intermetallic Ru2MnAl (No. 225) by DFT-r2SCAN -> max. atomic-sphere spin moment ms 2.97 μ_B
Fe2C2N3H3F5 (No. 15) by DFT-r2SCAN -> max. atomic-sphere spin moment ms 3.79 μ_B, average spin splitting in the highest 1 eV of occupied states 0.088 eV, average spin splitting in the lowest 1 eV of unoccupied states 0.027 eV, highest degree of spin polarisation of an electric current 100 %, total energy of the lowest non-AM ordering minus that of the lowest AM ordering 1.2 meV per magnetic atom
KMnW2O8 (C2/m) by r²SCAN+U -> max. atomic-sphere spin moment ms 3.30 μ_B
Ti2MnPtC (titanium manganese platinum carbide) (No. 123) by DFT-r2SCAN -> max. atomic-sphere spin moment ms 2.90 μ_B
La2Fe2O5S2 (No. 12) by DFT-r2SCAN -> max. atomic-sphere spin moment ms 3.48 μ_B
WOF3 (No. 19) by r²SCAN+U -> max. atomic-sphere spin moment ms 0.42 μ_B, average spin splitting in the highest 1 eV of occupied states 0.001 eV, average spin splitting in the lowest 1 eV of unoccupied states 0.003 eV, total energy of the lowest non-AM ordering minus that of the lowest AM ordering 1.6 meV per magnetic atom
CoCuGa2 (P4/mmm) by DFT-r2SCAN -> max. atomic-sphere spin moment ms 0.99 μ_B
Ni2PtF8 (nickel platinum fluoride) (No. 12) by r²SCAN+U -> max. atomic-sphere spin moment ms 1.73 μ_B
CsRbFe2I8 (C2/m) by r²SCAN+U+rVV10 -> max. atomic-sphere spin moment ms 3.83 μ_B
intermetallic Y5Al (No. 65) by DFT-r2SCAN -> max. atomic-sphere spin moment ms 0.31 μ_B
intermetallic Sc8Al2Sn (No. 12) by DFT-r2SCAN -> max. atomic-sphere spin moment ms 0.16 μ_B
LiSrGdTe3 (lithium strontium gadolinium telluride) (No. 63) by r²SCAN+rVV10 -> max. atomic-sphere spin moment ms 7.03 μ_B, total energy of the lowest non-AM ordering minus that of the lowest AM ordering -0.5 meV per magnetic atom
Gd2Ir3Ge5 (gadolinium iridium germanide) (No. 72) by DFT-r2SCAN -> max. atomic-sphere spin moment ms 7.05 μ_B, total energy of the lowest non-AM ordering minus that of the lowest AM ordering -2.2 meV per magnetic atom